Computed values

r2SCAN gives Pa3B2C4 [Immm, no. 71] a V/N of 12.9 Å^3/atom.